Calculations on Pt6Ga8Al (space group R-3) with r²SCAN yield an elastic constant (C11) of 211 GPa, an elastic constant (C12) of 111 GPa, an elastic constant (C13) of 122 GPa, an elastic constant (C33) of 263 GPa, an elastic constant (C44) of 51.9 GPa and an elastic constant (C14) of 0.4 GPa.